Simulation summary

vaesite (NiS₂) | r2SCAN | average linear thermal expansivity at T = 300 K: 11.4 10⁻⁶/K | average linear CTE (300–1000 K): 12.2 10⁻⁶/K | coefficient of thermal expansion at 300 K in the full quasiharmonic approximation: 11.9 10⁻⁶/K | mean Gruneisen coefficient γ(300 K): 1.33 | thermal pressure coefficient at 300 K: 3.1 MPa/K | zero-point volume expansion: 0.62 % of volume
zinc-blende GaN | r2SCAN | average linear thermal expansivity at T = 300 K: 3.8 10⁻⁶/K | average linear CTE (300–1000 K): 5.4 10⁻⁶/K | coefficient of thermal expansion at 300 K in the full quasiharmonic approximation: 3.9 10⁻⁶/K | mean Gruneisen coefficient γ(300 K): 0.87 | thermal pressure coefficient at 300 K: 2.2 MPa/K | zero-point volume expansion: 0.69 % of volume [measured: GaN (hexagonal, P63mc): linear thermal expansion coefficient 5.59 10⁻⁶/K]